NbP2Se8 [No. 118] was studied in HSE06, where its calculated electronic band gap equals 1.73 eV.
Within HSE06, ordered Na0.5Li0.5AuF4 [No. 12] (under biaxial strain of +2.4% in the (001) plane) is found to have a d_max from F to its first coordination shell of 1.932 angstrom and a relative change in the (001) interplanar spacing of -1.625 %.
Tl3UF8 [I4/mmm] was studied in r2SCAN+U, where its hull distance equals 4 meV/atom and its volumetric mass density equals 7.24 g/cm3.
Ac3O4I [No. 123] (600 K) was studied in r2SCAN, where its lattice thermal conductivity along the a axis within a single 100 nm grain equals 2.2 W/mK, its single-grain lattice thermal conductivity κl (b axis, 100 nm grain) equals 2.2 W/mK and its lattice thermal conductivity along the c axis within a single 100 nm grain equals 0.36 W/mK.
1T-TiS2 [P-3m1] was studied in r2SCAN+rVV10 shifted to the HSE06 gap, where its RI (long-wavelength limit) equals 3.74, its electronic dielectric constant equals 14.0, its refractive index n (λ = 589 nm) equals 4.40, its Δn(λ → ∞) equals 0.906, its birefringence (λ = 589 nm) equals 1.138 and its photon energy at which the direct absorption coefficient reaches 1 μm⁻¹ equals 1.16 eV. When TiS2 (P-3m1) is measured, the refractive index is 3.79 (at 589 nm, only one index listed) and the electronic permittivity is 13.7 (in the basal plane, infrared reflectivity).
Within HSE06 + SOC, free carriers (electrons) in Sr5CaO6 [No. 12] is found to have a S at carrier concentration 1e+18 cm⁻³ and T = 300 K of -516 μV K⁻¹, a S at carrier concentration 1e+19 cm⁻³ and T = 300 K of -320 μV K⁻¹, a S at carrier concentration 1e+20 cm⁻³ and T = 300 K of -141 μV K⁻¹ and a S at carrier concentration 1e+21 cm⁻³ and T = 300 K of -35 μV K⁻¹.
The (100) surface of Ca4GeSe5 [I4] (ending in CaSe over CaSe and CaSe, from the bulk band edges) was studied in HSE06, where its E_vac − E_VBM equals 4.73 eV.
Ca3Ni6PtC2 [No. 166] was studied in r2SCAN (remark: metallic, and in good metals electrons carry most of the heat), where its K/G equals 2.27, its longitudinal wave speed cL equals 5.32 km s⁻¹, its vt equals 2.80 km s⁻¹, its average sound velocity equals 3.14 km s⁻¹, its Debye temperature equals 393 K and its minimum lattice thermal conductivity κ_min equals 1.1 W/mK.
Within r2SCAN+rVV10, RaSr2S3 [No. 164] is found to have a Vzz(Ra) of -15.9 ×10²¹ V/m², an asymmetry parameter of the electric field gradient at Ra of 0.00, a Vzz(Sr) of 1.10 ×10²¹ V/m², an asymmetry parameter of the electric field gradient at Sr of 0.00, an abs(CQ) for Sr of 8.08 MHz and a position of the highest-frequency peak in the strontium NQR spectrum of 1.35 MHz.
Within r2SCAN with HSE06 band edges, interstitial Si in olivine-type Mg2SiS4 [Pnma] is found to have an emission FWHM at 300 K for electron capture in charge state +1 of 0.45 eV.
Ba3Ag2Zn9 [Immm] was studied in r2SCAN, where its real part ε1 of the complex permittivity for 633 nm light equals -4.9 and its imaginary part of the dielectric constant at a wavelength of 633 nm equals 14.
Within r2SCAN, ceria (CeO2) [No. 225] (under biaxial strain of +1% in the (111) plane) is found to have an a of 5.451 angstrom, a volumetric mass density of 7.060 g/cm3, an avg. NN distance rNN of 2.329 angstrom, a minimum first-shell distance around Ce of 2.329 angstrom, a d_max from Ce to its first coordination shell of 2.371 angstrom and a relative change in the (111) interplanar spacing of -1.136 %. Measurements on unstrained CeO2 (fluorite, Fm-3m) find a = 5.411 Å (powder, after six TPR/OSC redox cycles, XRD) and a density of 7.13 g/cm³.